First-principles data

Crystal; Symmetry; System; Functional; Remark; Result
BaIn2O4; P21/m; substitutional nickel impurity at the indium site, 2e site (0.84, 0.25, 0.89); HSE06; -; "charge-state transition level (1+/0) referenced to the VBM 0.85 eV; charge-state transition level (1+/0) under the CBM 2.85 eV; charge-state transition level (0/1-) referenced to the VBM 1.65 eV; charge-state transition level (0/1-) under the CBM 2.06 eV"
low quartz (SiO2); -; substitutional magnesium impurity at the silicon site paired with a substitutional phosphorus impurity at the silicon site; r2SCAN; the host may rearrange around Mg_Si–P_Si(+1); charge-state transition level (1+/0) referenced to the VBM 0.36 eV
orthorhombic V2O5; Pmmn; substitutional silicon impurity at the vanadium site; r²SCAN+rVV10 with HSE06 band edges; -; "charge-state transition level (0/1-) referenced to the VBM 1.96 eV; charge-state transition level (0/1-) under the CBM 1.30 eV"
Nb2Se9; P-1; substitutional fluorine impurity at the selenium site, lattice site 2i, frac. coords [0.23, 0.43, 0.09]; HSE06; -; "charge-state transition level (0/1-) referenced to the VBM 0.59 eV; charge-state transition level (0/1-) under the CBM 0.89 eV"
ZnBeGe2N4; I-4; nitrogen vacancy; DD-RSH-CAM; -; "charge-state transition level (1+/0) referenced to the VBM 3.05 eV; charge-state transition level (1+/0) under the CBM 1.31 eV; charge-state transition level (0/1-) referenced to the VBM 3.68 eV; charge-state transition level (0/1-) under the CBM 0.69 eV"
AgSnO(PO4); C2/c; tin self-interstitial; r²SCAN with HSE06 band edges; further charges may be stable; "charge-state transition level (2+/0) referenced to the VBM 2.17 eV; charge-state transition level (2+/0) under the CBM 1.02 eV"
TiS2; R-3m; substitutional niobium impurity at the titanium site; r²SCAN+rVV10 with HSE06 band edges; -; "charge-state transition level (1+/0) referenced to the VBM 0.59 eV; charge-state transition level (1+/0) under the CBM 0.06 eV"
CaCu2S2; P-3m1; substitutional cobalt impurity at the copper site; DD-RSH-CAM; -; "charge-state transition level (1+/0) referenced to the VBM 1.95 eV; charge-state transition level (1+/0) under the CBM 1.00 eV"
KSi2P3; C2/c; silicon self-interstitial; r²SCAN with HSE06 band edges; -; "charge-state transition level (2+/1+) referenced to the VBM 1.12 eV; charge-state transition level (2+/1+) under the CBM 0.56 eV; charge-state transition level (1+/0) referenced to the VBM 1.28 eV; charge-state transition level (1+/0) under the CBM 0.40 eV"
C6H7N3O3; P212121; hydrogen vacancy, Wyck. 4a, frac. coords. 0.05 0.38 0.37; HSE06; -; "charge-state transition level (1+/0) referenced to the VBM 1.55 eV; charge-state transition level (1+/0) under the CBM 3.66 eV; charge-state transition level (0/1-) referenced to the VBM 3.36 eV; charge-state transition level (0/1-) under the CBM 1.85 eV"
MgZnSe2; I-42d; magnesium vacancy; r²SCAN+rVV10 with HSE06 band edges; further charges may be stable; "charge-state transition level (1-/2-) referenced to the VBM 1.56 eV; charge-state transition level (1-/2-) under the CBM 1.50 eV"
cubic BAs; -; substitutional carbon impurity at the arsenic site paired with an arsenic vacancy; HSE06; "C_As–v_As(-1) can rearrange into a lower defect; C_As–v_As(-2) can rearrange into a lower defect; at or just beyond a band edge in HSE06"; "charge-state transition level (1-/2-) referenced to the VBM 1.88 eV; charge-state transition level (1-/2-) under the CBM -0.05 eV"
La3CuSnSe7; P63; copper on the lanthanum site; r²SCAN+rVV10 with HSE06 band edges; -; "charge-state transition level (1-/2-) referenced to the VBM 0.78 eV; charge-state transition level (1-/2-) under the CBM 1.40 eV"
CaSn2F6; P-1; substitutional indium impurity at the tin site, lattice site 2i, frac. coords [0.49, 0.24, 0.13]; HSE06; further charges may be stable; "charge-state transition level (1+/1-) referenced to the VBM 1.81 eV; charge-state transition level (1+/1-) under the CBM 2.49 eV"
monoclinic HfO2; P21/c; substitutional magnesium impurity at the hafnium site; DD-RSH-CAM; further charges may be stable; "charge-state transition level (2+/1+) referenced to the VBM 0.72 eV; charge-state transition level (2+/1+) under the CBM 6.15 eV; charge-state transition level (1+/0) referenced to the VBM 1.61 eV; charge-state transition level (1+/0) under the CBM 5.26 eV; charge-state transition level (0/2-) referenced to the VBM 2.00 eV; charge-state transition level (0/2-) under the CBM 4.87 eV"
GeSi7; P-43m; substitutional aluminum impurity at the germanium site; r²SCAN with HSE06 band edges; -; "charge-state transition level (0/1-) referenced to the VBM 0.05 eV; charge-state transition level (0/1-) under the CBM 0.92 eV"
Cd3ZnS4; P-43m; substitutional indium impurity at the cadmium site; DD-RSH-CAM; -; "charge-state transition level (1+/0) referenced to the VBM 2.90 eV; charge-state transition level (1+/0) under the CBM 0.03 eV"
HgCd2Te3; Cmc21; substitutional indium impurity at the cadmium site; DD-RSH-CAM; -; "charge-state transition level (1+/0) referenced to the VBM 1.40 eV; charge-state transition level (1+/0) under the CBM 0.00 eV"
GaAl3N4; P-43m; substitutional iron impurity at the gallium site; HSE06; -; "charge-state transition level (1+/0) referenced to the VBM 0.34 eV; charge-state transition level (1+/0) under the CBM 4.29 eV; charge-state transition level (0/1-) referenced to the VBM 3.34 eV; charge-state transition level (0/1-) under the CBM 1.29 eV"
CaF2; Fm-3m; interstitial Ca; DD-RSH-CAM; -; "charge-state transition level (2+/1+) referenced to the VBM 11.75 eV; charge-state transition level (2+/1+) under the CBM 1.59 eV; charge-state transition level (1+/0) referenced to the VBM 12.91 eV; charge-state transition level (1+/0) under the CBM 0.43 eV"
Ca4MgSi2N6; Fddd; calcium vacancy, Wyckoff position 16g (0.12, 0.12, 0.47); r²SCAN with HSE06 band edges; further charges may be stable; "charge-state transition level (1-/2-) referenced to the VBM 0.60 eV; charge-state transition level (1-/2-) under the CBM 3.04 eV"
ZrSnS3; Pnma; substitutional aluminum impurity at the zirconium site; r²SCAN+rVV10 with HSE06 band edges; -; "charge-state transition level (0/1-) referenced to the VBM 0.02 eV; charge-state transition level (0/1-) under the CBM 1.51 eV"
perovskite LaInO3; -; substitutional fluorine impurity at the oxygen site, 4c site (0.46, 0.25, 0.61); HSE06; -; "charge-state transition level (1+/0) referenced to the VBM 4.29 eV; charge-state transition level (1+/0) under the CBM 0.01 eV"
CuAu-ordered InGaP2; P-4m2; gallium self-interstitial; HSE06; further charges may be stable; "charge-state transition level (3+/2+) referenced to the VBM 0.41 eV; charge-state transition level (3+/2+) under the CBM 1.35 eV; charge-state transition level (2+/1+) referenced to the VBM 0.62 eV; charge-state transition level (2+/1+) under the CBM 1.14 eV; charge-state transition level (1+/0) referenced to the VBM 1.75 eV; charge-state transition level (1+/0) under the CBM 0.01 eV"
CaCuAs; P63/mmc; substitutional carbon impurity at the arsenic site; HSE06; -; "charge-state transition level (0/1-) referenced to the VBM 0.00 eV; charge-state transition level (0/1-) under the CBM 0.52 eV"
K2LiAlH6; R-3m; substitutional barium impurity at the potassium site, 6c site (0, 0, 0.13); DD-RSH-CAM; -; "charge-state transition level (1+/0) referenced to the VBM 5.06 eV; charge-state transition level (1+/0) under the CBM 0.10 eV"
MgGeO3 ilmenite; -; substitutional antimony impurity at the germanium site; HSE06; further charges may be stable; "charge-state transition level (1+/1-) referenced to the VBM 5.13 eV; charge-state transition level (1+/1-) under the CBM 0.81 eV"
K3BAs2; C2/c; arsenic vacancy; DD-RSH-CAM; further charges may be stable; "charge-state transition level (1+/0) referenced to the VBM 2.17 eV; charge-state transition level (1+/0) under the CBM 0.63 eV"
ZrSiO4; I41/amd; N on O's site next to P on Si's site; r2SCAN; the host may rearrange around N_O–P_Si(+3); charge-state transition level (3+/2+) referenced to the VBM -0.25 eV
Ba(OH)Br; Pnma; bromine vacancy; DD-RSH-CAM; -; "charge-state transition level (1+/0) referenced to the VBM 5.77 eV; charge-state transition level (1+/0) under the CBM 1.77 eV; charge-state transition level (0/1-) referenced to the VBM 6.62 eV; charge-state transition level (0/1-) under the CBM 0.92 eV"
MgZn7O8; P3m1; zinc self-interstitial; HSE06; further charges may be stable; "charge-state transition level (2+/1+) referenced to the VBM 2.64 eV; charge-state transition level (2+/1+) under the CBM 0.18 eV; charge-state transition level (1+/0) referenced to the VBM 2.77 eV; charge-state transition level (1+/0) under the CBM 0.04 eV"
RbBiCr4O14; P21/c; N on O's site, site 4e at 0.31 0.1 0.8; r²SCAN with HSE06 band edges; further charges may be stable; "charge-state transition level (3+/1+) referenced to the VBM 1.35 eV; charge-state transition level (3+/1+) under the CBM 2.08 eV; charge-state transition level (1+/1-) referenced to the VBM 1.89 eV; charge-state transition level (1+/1-) under the CBM 1.53 eV"